formula, space group, functional, result
HgTl2Pb2, I4/mmm, r²SCAN, states at Fermi level with spin-orbit coupling 0.37 per eV per atom
lutetium polonide, Fm-3m, r²SCAN+rVV10, states at Fermi level with spin-orbit coupling 0.66 per eV per atom
La2SiTe, R-3m, r²SCAN+rVV10, states at Fermi level with spin-orbit coupling 0.11 per eV per atom
Y2Ag3Au2, Cmmm, r²SCAN, states at Fermi level with spin-orbit coupling 0.39 per eV per atom
La2Rh3Ir2B4, Fmmm, r²SCAN, states at Fermi level with spin-orbit coupling 0.29 per eV per atom; cohesive energy with spin-orbit coupling 6.31 eV/atom
TaPtCuZn, F-43m, r²SCAN, states at Fermi level with spin-orbit coupling 0.24 per eV per atom; cohesive energy with spin-orbit coupling 4.85 eV/atom
Ta6C5, C2/m, r²SCAN, states at Fermi level with spin-orbit coupling 0.30 per eV per atom; cohesive energy with spin-orbit coupling 8.27 eV/atom
Tb2AuAl6Si4, R-3m, r²SCAN, states at Fermi level with spin-orbit coupling 0.22 per eV per atom
WNi5Cu2, I4/mmm, r²SCAN, states at Fermi level with spin-orbit coupling 0.84 per eV per atom; cohesive energy with spin-orbit coupling 4.78 eV/atom
Zr2Ta4C3As3, C2/c, r²SCAN, states at Fermi level with spin-orbit coupling 0.23 per eV per atom
YTh3P4, Pm-3m, r²SCAN, states at Fermi level with spin-orbit coupling 0.45 per eV per atom
Y4SnAsTe2, P2/m, r²SCAN+rVV10, states at Fermi level with spin-orbit coupling 0.26 per eV per atom
GaHf5S8, C2/m, r²SCAN, states at Fermi level with spin-orbit coupling 0.52 per eV per atom
Ca5Ag2Sn5, C2/m, r²SCAN, states at Fermi level with spin-orbit coupling 0.39 per eV per atom
TaRuS4, Pmn2_1, r²SCAN+rVV10, states at Fermi level with spin-orbit coupling 0.18 per eV per atom; cohesive energy with spin-orbit coupling 5.32 eV/atom
FeTa4Te4, Pbam, r²SCAN+rVV10, states at Fermi level with spin-orbit coupling 0.30 per eV per atom
Ni2RhSn4, R-3m, r²SCAN, states at Fermi level with spin-orbit coupling 0.37 per eV per atom
FePt12Cu3, P4/mmm, r²SCAN, states at Fermi level with spin-orbit coupling 0.90 per eV per atom; cohesive energy with spin-orbit coupling 5.04 eV/atom
Pd4BiAs2, P4_2/mnm, r²SCAN, states at Fermi level with spin-orbit coupling 0.36 per eV per atom
Mg2NiAu, P4/mmm, r²SCAN, states at Fermi level with spin-orbit coupling 0.43 per eV per atom
Ag2InSnSe4, Pmn2_1, r²SCAN+rVV10, states at Fermi level with spin-orbit coupling 0.20 per eV per atom
Nb3V3Pt2, Pmm2, r²SCAN, states at Fermi level with spin-orbit coupling 0.79 per eV per atom; cohesive energy with spin-orbit coupling 5.86 eV/atom
Mg15In4Sn, P4/mmm, r²SCAN, states at Fermi level with spin-orbit coupling 0.38 per eV per atom
AuBiSb2, C2/m, r²SCAN+rVV10, states at Fermi level with spin-orbit coupling 0.32 per eV per atom